Calculated properties

With r²SCAN+rVV10, we obtain for Ca3Bi2Sb (calcium bismuth antimonide) (space group P63/mcm) a Bi NQCC (absolute value) of 952 MHz, a highest zero-field quadrupole resonance frequency of the Bi nuclei of 159 MHz, an electric field gradient (EFG) V_zz at antimony nuclei of 49.1 ×10²¹ V/m², an EFG asymmetry parameter η at the Sb site of 0.00, a Sb NQCC (absolute value) of 645 MHz and a highest zero-field quadrupole resonance frequency of the Sb nuclei of 193 MHz.

Calculations on the Ti-Ir compound TiIr5 (space group Cmmm) with SevenNet-0 (machine-learned potential) yield a bulk modulus K of 287 GPa.

Calculations on the Ti-Mn-Ga compound TiMn2Ga5 (space group I4/mmm) with PBEsol+DMFT at 600 K with a fixed double counting yield a magnetic-ion PDOS normalized to the total DOS at the poorer DMFT gap edge (0 when the gap is absent or determined by a wide band) of 0.00 % and a mean persistent Mn moment (DMFT) of 2.71 μB.

Calculations on the Pd-Au-Ni-Sn compound Pd2AuNiSn4 (space group P-3m1) with PBEsol+DMFT yield a largest lasting magnetic moment of any d shell in the paramagnetic regime of 0.045 μB, a max. d-shell μ_inst of 0.957 μB and a quasiparticle mass enhancement of 1.075.

With r²SCAN+rVV10, we obtain for RbAgSnBr4 (rubidium silver tin bromide) (space group P21/m) a convex hull distance ΔE_hull of 79 meV/atom, a cohesive energy of 2.92 eV/atom, a volumetric mass density of 4.67 g cm⁻³ and an E_form (SOC) of -0.998 eV/atom.

With r2SCAN meta-GGA, we obtain for Zr4Zn (space group I4/m) a number of electrons outside the atoms per formula unit of 0.02.

With r2SCAN meta-GGA, we obtain for the Hf-Zr-Co-Zn compound HfZrCo2Zn (space group Imm2) a bulk modulus K of 148 GPa.

With HSE06+BSE, we obtain for magnesium metasilicate post-perovskite (space group Cmcm) a 589 nm reflectivity of 8.624 % and a real part of the complex refractive index at 589 nm of 1.831. When MgSiO3 (clinoenstatite) is measured, the refractive index is 1.66 (at 589 nm, single listed index).

With HSE06 with spin–orbit coupling, we obtain for valence-band holes in Mg2HgSe3 (magnesium mercury selenide) (space group Cc) a thermoelectric power (TEP) at 900 K with doping of 1e+18 per cubic centimetre of 720 μV/K, a thermoelectric power (TEP) at 900 K with doping of 1e+19 per cubic centimetre of 522 μV/K, a thermoelectric power (TEP) at 900 K with doping of 1e+20 per cubic centimetre of 326 μV/K and a thermoelectric power (TEP) at 900 K with doping of 1e+21 per cubic centimetre of 143 μV/K.

With a learned potential, on a structure that the potential relaxed and DFT didn't, we obtain for SrN2H6Te (space group C2/c) a volume after relaxation with a machine-learning interatomic potential instead of DFT of 14.78 Å³ per atom, a MLIP formation energy (MLIP-relaxed structure, no DFT relaxation) of -0.614 eV/atom and a MLP-predicted formation energy with respect to competing phases for a structure relaxed by the MLP only, without DFT of 37 meV/atom.

With r²SCAN+D3, we obtain for Se-Ge-As-Si-Te glass (24 at.% Ge, 19 at.% As, 13 at.% Si and 9.7 at.% Te, balance Se) (remark: a learned potential made the glass) a formation energy per atom of -0.104 eV/atom.

With r2SCAN meta-GGA, we obtain for Ba3TiO4(O2) (space group R3c) a shear modulus of 18 GPa and a tensile modulus of 49 GPa.

Calculations on KTaBr3Cl3 (space group R3m) with r²SCAN+rVV10 shifted to the HSE06 gap yield a direct absorption onset at α = 1 μm⁻¹ of 2.95 eV, a theoretical onset energy in excess of the band gap E_g of 0.04 eV, a direct absorption onset at α = 10 μm⁻¹ of 3.23 eV, a direct optical absorption coefficient α at λ = 589 nm of 0.00 per μm and a maximum theoretical PV efficiency for a 0.5-micrometer-thick absorber (direct absorption only) of 5.2 %.

Calculations on CsAgPdCl6 (cesium silver palladium chloride) (space group P312) with r²SCAN+rVV10 yield a convex hull distance ΔE_hull of 93 meV/atom, a cohesive energy of 2.82 eV/atom and a volumetric mass density of 3.25 g cm⁻³.

With r2SCAN meta-GGA, we obtain for V3Mn3Si2 (vanadium manganese silicide) (space group R32) a maximum atomic magnetic moment μ_max of 1.89 μB, a saturation magnetization of 0.32 T and an abs(P(E_F)) of 27 %.

Calculations on the interface of GaSb with In0.8125Ga0.1875As0.875Sb0.125 (substrate: GaSb(001)) with HSE06 with spin–orbit coupling yield a CBO (second layer − the first layer) of -0.875 eV, a VBO (first layer − the second layer) of 0.427 eV, a theoretical band gap of the first layer of 0.589 eV and a theoretical band gap of the second layer of 0.141 eV.

With r2SCAN meta-GGA, we obtain for TiAsSe (space group Immm) (remark: metallic, and in good metals electrons carry most of the heat) a Pugh's ratio B/G of 1.40, a longitudinal wave velocity of 5.70 km/s, a shear sound velocity of 3.44 km/s, an average elastic wave velocity v_m of 3.81 km/s, a Debye temperature of 432 K and a κ_min of 1.0 W m⁻¹ K⁻¹.

With r2SCAN meta-GGA, we obtain for Hg2AuAlS4 (mercury gold aluminum sulfide) (space group I-42m) a volumetric mass density of 6.71 g cm⁻³ and a cohesive energy of 2.91 eV/atom.

With HSE06 hybrid DFT, we obtain for Sc2Ge2O7 (scandium pyrogermanate) (space group P21/c) a theoretical E_g of 6.08 eV.

Calculations on Mn2InO5 (manganese indium oxide) (space group Cmcm) with r²SCAN+U yield an O 2p orbital occupancy per atom of 5.0 and an occupied O 2p band center relative to the Fermi level of -4.21 eV.

Calculations on crystalline Ir3Be on amorphous HfO2 with 7 O/nm² between them with r2SCAN meta-GGA (remark: a learned potential made the glass; this method failed its lab check) yield an eWF of 5.510 eV.

With HSE06 hybrid DFT, we obtain for Cs2NiH4 (cesium nickel hydride) (space group I4/mmm) a theoretical E_g of 2.73 eV.

Calculations on Hg2Zn2Se3Te (space group C2) with MACE-MPA-0 (machine-learned potential) yield a bulk modulus K of 44 GPa.

With DFT-LDA, we obtain for HfPbSe3Te (space group P3m1) (+2.4% biaxial strain in the (0001) plane, other dimensions held) an average DOS within approximately ±0.2 eV of the Fermi level of 0.239 states/eV per atom.